When an O interstitial (O_i) in LiNbO3-type SnZnO3 (optimal growth conditions for forming the defect) is calculated with r2SCAN with HSE06 band edges, the midgap formation energy is 3.54 eV.

We ran r2SCAN+rVV10 with HSE06 band edges on a vacancy on the Te sublattice (V_Te) in In3AgP2Te2 (P-4m2) (optimal growth conditions for forming the defect) and found that its midgap formation energy is 1.18 eV.

When La incorporated on the Ca sublattice (La_Ca) in TiCaTeO6 (P312) (optimal growth conditions for forming the defect) is calculated with r2SCAN with HSE06 band edges, the midgap formation energy is -0.82 eV.

When Ga incorporated on the Ge sublattice (Ga_Ge) in GeSe2 (Fdd2) (at (0, 0, 0) on Wyckoff site 8a, growth optimized to form this defect) is calculated with r2SCAN+rVV10 with HSE06 band edges (remark: further charges may be stable), the midgap formation energy is 0.35 eV.

We ran r2SCAN with HSE06 band edges on Nd incorporated on the Cd sublattice (Nd_Cd) in CdCu2GeSeS3 (Cm) (optimal growth conditions for forming the defect) and found that its midgap formation energy is 1.51 eV.

We ran r2SCAN+rVV10 with HSE06 band edges on Pr on Cs's site in CsPrS2 (R-3m) (in the growth that favours it most) (remark: further charges may be stable) and found that its midgap formation energy is -0.17 eV.

When Mg incorporated on the As sublattice (Mg_As) in As2Se3 (P-1) (Wyckoff 2i, x = 0.06, y = 0.13, z = 0.16, growth conditions giving the defect its lowest formation energy) is calculated with r2SCAN+rVV10 with HSE06 band edges (remark: further charges may be stable), the midgap formation energy is 1.28 eV.

When Li incorporated on the Mg sublattice (Li_Mg) in MgCu2SiTe4 (I-42m) (optimal growth conditions for forming the defect) is calculated with r2SCAN+rVV10 with HSE06 band edges, the midgap formation energy is -0.18 eV.

When F on Se's site in Ag2In2TeSe3 (C2) (site 4c at 0.25 0.27 0.74, in the growth that favours it most) is calculated with r2SCAN+rVV10 with HSE06 band edges, the midgap formation energy is 1.12 eV.

We ran r2SCAN with HSE06 band edges on a vacancy on the Zr sublattice (V_Zr) in orthorhombic perovskite ZrCaS3 (optimal growth conditions for forming the defect) and found that its midgap formation energy is 2.80 eV.

We ran r2SCAN with HSE06 band edges on Er on Cu's site in Cu3PS4 (Pmn21) (site 2a at 0 0.15 0, in the growth that favours it most) and found that its midgap formation energy is 3.46 eV.

We ran r2SCAN with HSE06 band edges on the H interstitial (H_i) in Bi2Sr4O9 (P21/c) (reservoirs: phases into which the host would decompose) (remark: further charges may be stable) and found that its midgap formation energy is -0.24 eV.